First-principles data

orthorhombic Sr2ZrSe4 (Pbam, orthorhombic) | r²SCAN+rVV10 | volume of the unit cell: 393.8 Å³ | number of atoms in the cell: 14
tetragonal La (I4/mmm, tetragonal) | WC | volume of the unit cell (2 atoms): 69.14 Å³ | volume per atom: 34.57 Å³